First-principles data

Compound & Symmetry & Case & experiment & Theory & Result \\
\hline
zincblende CdSe & No. 216 & - & density 5.66 g/cm³ (zinc blende); CdSe (P63mc): cohesive energy 484 kJ/mol (heats of formation) & r²SCAN & density 5.52 g/cm³; energy above competing phases -416 meV/atom; cohesive energy 2.56 eV/atom \\
delafossite CuInO2 & R-3m & at 3 GPa & - & HSEsol & calculated smallest direct gap 2.732 eV \\